DFT results

Zn$_4$O$_3$S [I$\bar{4}$2m], uniaxially strained by +1.6% along [110] by HSE06 → mean ε$_{trans}$ -0.541 %
ZnCdO$_2$ [P4/mmm], uniaxially strained by +1.2% along [001] by r2SCAN → mean ε$_{trans}$ -0.412 %
LaScIn$_2$O$_6$ [R$\bar{3}$], uniaxially strained by -0.8% along [11$\bar{2}$0] by r2SCAN → mean ε$_{trans}$ 0.243 %
ZrNbSi$_2$Bi$_2$ [P4mm], uniaxially strained by +2.4% along [001] by r2SCAN → mean ε$_{trans}$ -0.652 %
BaZnPb2 [I4/mmm], +0.5% uniaxial strain along [110] by r2SCAN → mean ε$_{trans}$ -0.154 %